DFT results

[r²SCAN] NbCoRuSn (space group F-43m): formation energy relative to the convex hull = 30 meV/atom, cohesive energy Ec = 5.45 eV atom⁻¹, calculated density = 9.93 g cm⁻³, SOC-corrected formation energy = -0.266 eV atom⁻¹
[r2SCAN+rVV10] monoclinic ScBa2Cl7 (space group P21/c, #14): formation energy relative to the convex hull = 8 meV/atom, cohesive energy Ec = 4.60 eV atom⁻¹, calculated density = 3.43 g cm⁻³
[r²SCAN] cubic MgRbCs2F6 (space group Fm-3m, #225): formation energy relative to the convex hull = 67 meV/atom, cohesive energy Ec = 3.81 eV atom⁻¹, calculated density = 4.07 g cm⁻³
[r2SCAN+rVV10] monoclinic ZnCa2Sb2 (space group P21/c, #14): formation energy relative to the convex hull = 11 meV/atom, cohesive energy Ec = 3.29 eV atom⁻¹, calculated density = 4.66 g cm⁻³, SOC-corrected formation energy = -0.945 eV atom⁻¹
[r²SCAN] monoclinic Nb4TiSr3O15 (space group Pc, #7): formation energy relative to the convex hull = 39 meV/atom, cohesive energy Ec = 6.57 eV atom⁻¹, calculated density = 4.96 g cm⁻³
[r²SCAN] rhombohedral ZnPr2GeO6 (space group R-3, #148) (remark: 4f levels left out): formation energy relative to the convex hull = 19 meV/atom, calculated density = 7.30 g cm⁻³
[r2SCAN+rVV10] monoclinic K2PoCl8 (space group C2/m, #12): formation energy relative to the convex hull = 52 meV/atom, cohesive energy Ec = 2.65 eV atom⁻¹, calculated density = 2.62 g cm⁻³, SOC-corrected formation energy = -1.252 eV atom⁻¹
[r2SCAN+rVV10] triclinic C7H13EuN2O12 (space group P-1, #2): formation energy relative to the convex hull = 113 meV/atom, cohesive energy Ec = 4.75 eV atom⁻¹, calculated density = 2.47 g cm⁻³